First-principles data

Compound  Symmetry  System  Theory  Remark  Result
K3Zn2PtO6  C2/m  -  HSE06  -  highest Pt on-site moment magnitude within atom-centered spheres 0.33 μB; highest O on-site moment magnitude within atom-centered spheres 0.10 μB
FeB-type zirconium monogermanide  -  -  r²SCAN  -  mean formation energy of a set of vacancies 2.00 eV
La2RhPd  P21/m  -  r²SCAN  -  elastic tensor component C46 4.1 GPa
CdSnAsP(001)  I212121  outermost layer a half layer of As, subsurface Sn  r²SCAN+rVV10  -  displacement of surface arsenic atoms away from the middle of the slab 0.09 Å
HgCdS2  Pna21  neutral vacant S site, 4a site (0.08, 0.62, 0.63), S-rich conditions  r²SCAN+rVV10  -  ΔEf without atomic relaxation 2.86 eV; change in total magnetic moment 0.0 μB
Y3Rh5Ga2  P4/mbm  -  r²SCAN  -  ratio of absorption cross-section to particle volume for a small sphere suspended in water at wavelengths of 400 to 700 nm 22 μm²/μm³; ratio of absorption cross-section to particle volume for a small sphere suspended in water at wavelengths of 700 to 1350 nm 5.2 μm²/μm³
cubic LaB6(111) on rhombohedral Sb2Te3(0001)  -  -  r²SCAN+rVV10  -  minimum atom–atom distance between film and substrate 2.73 Å; interface dipole (ID) -0.233 eV
LuNi2 Laves phase  Fd-3m  -  r²SCAN  -  N(EF) 0.57 per eV per atom
Zn14GaAl  P4/mmm  -  r²SCAN  -  zz component of the Al electric-field-gradient tensor in its principal axis system 0.28 ×10²¹ V/m²; Al quadrupolar asymmetry parameter ηQ 0.00; modulus of the aluminum nuclear quadrupole coupling e²Qq/h 0.986 MHz; frequency of the uppermost Al NQR line 0.296 MHz
Sc2Ti2C3  C2/m  -  r²SCAN  -  B 153 GPa
C22H10N8PtS8  P-1  -  HSE06  -  computed minimum vertical gap between the valence and conduction bands 0.87 eV; computed band-gap energy (incl. SOC) 0.86 eV; computed Eg^dir (with SOC) 0.86 eV
Ti2PtAu  Cmmm  -  OFR2  -  heat of formation -0.64 eV atom⁻¹
Li2LaNpO2Se2  P4mm  -  r²SCAN  -  E_coh 5.33 eV atom⁻¹; crystal density 6.51 g/cc; SOC-corrected formation energy -2.530 eV atom⁻¹
BaNi2Cd  R-3m  -  HSE06  -  computed electronic band gap 0.00 eV
La3PdSi3  Imm2  -  r²SCAN  -  NN Pd–Si separation 2.39 Å; shortest Si–Si distance 2.50 Å; NN La–Si separation 3.15 Å
LiAgNpO5  C2/c  -  r²SCAN  -  electron effective mass at 5° from the c axis 1.6 mₑ; me* at 5° from the (100) plane normal 6.5 mₑ; me* along b 29 mₑ
tetragonal InGaAs2(112) [zincblende (110)] on top of tetragonal AlInP2(100) [zincblende (110)], fit 3  -  -  r²SCAN+rVV10 with HSE06 band edges  not checked against measurements  Ev(film) - Ev(substrate) 0.80 eV; Ec(film) - Ec(substrate) -0.83 eV
In3Se2S2  R-3m  -  r²SCAN  -  root-mean-square band velocity at EF 8.54 10⁵ m/s; intraband plasma frequency for a-axis polarisation 4.01 eV; b-axis plasma frequency 4.01 eV; ωp (E ∥ c) 0.98 eV
2H-aluminum nitride  -  substitutional Cl impurity at the N site, under the most favorable growth conditions for the defect  r²SCAN with HSE06 band edges  -  ΔEf(q = +2) with the Fermi energy at the VBM -2.85 eV
FeV2O6  C2/m  -  r²SCAN+U  -  volume 11.3 Å³/atom
monoclinic GeP  C2/m  Si on P's site, site 4i at 0.34 0 0.32, in the growth that favours it most  r²SCAN+rVV10 with HSE06 band edges  -  ΔEf(q = 0) with the Fermi energy at the VBM 1.55 eV; ΔEf(q = -1) with the Fermi energy at the VBM 1.58 eV
W3PdB3  Cmcm  -  r²SCAN  -  zz component of the Pd electric-field-gradient tensor in its principal axis system -3.85 ×10²¹ V/m²; Pd quadrupolar asymmetry parameter ηQ 0.65; modulus of the palladium nuclear quadrupole coupling e²Qq/h 61.4 MHz; frequency of the uppermost Pd NQR line 17.2 MHz
SnGe2  Imm2  -  HSE06  -  volume 26.7 Å³/atom
K3OBr  P4/mbm  -  r²SCAN+rVV10  -  E(VB) − E(VB−1) 0.00 eV
C-type Gd2O3(110) on chalcopyrite CuBS2(101)  -  -  r²SCAN+rVV10  -  ideal work of separation 1.55 J/m2; minimum atom–atom distance between film and substrate 1.33 Å; interface dipole (ID) -2.26 eV
Rb2CrCl3F  Immm  -  r²SCAN+U+rVV10  -  zz component of the Rb electric-field-gradient tensor in its principal axis system 2.23 ×10²¹ V/m²; Rb quadrupolar asymmetry parameter ηQ 0.51; modulus of the rubidium nuclear quadrupole coupling e²Qq/h 7.21 MHz; frequency of the uppermost Rb NQR line 3.76 MHz; zz component of the Cr electric-field-gradient tensor in its principal axis system 8.82 ×10²¹ V/m²; Cr quadrupolar asymmetry parameter ηQ 0.15
CaAgCuSi2  I-4m2  at 6 gigapascals  r²SCAN+SOC  -  volume 16.6 Å³/atom
CoPtPdNi5  P4/mmm  -  TM  -  net magnetic moment μ 0.73 μB/atom
K2PdF6  P-3m1  -  r²SCAN  -  E(VB) − E(VB−1) 0.03 eV
barium cobalt vanadate  I41/acd  -  r²SCAN+U  -  bulk-to-shear modulus ratio 2.05; longitudinal wave velocity 5.71 km s⁻¹; transverse elastic wave velocity vt 3.10 km s⁻¹; average acoustic velocity 3.46 km s⁻¹; Debye characteristic temperature 443 K; minimum lattice thermal conductivity 1.2 W m-1 K-1
diindium pentatelluride  I4/m  at T = 300 K  r²SCAN+rVV10  -  phonon frequency at which cumulative κ_lat reaches 50% of the total 28 cm-1; phonon frequency at which cumulative κ_lat reaches 90% of the total 65 cm-1
CdZn3S3Se  R3m  +4.5% shear, axes [0001] and [11-20]  SCAN+rVV10  -  computed electronic band gap 1.62 eV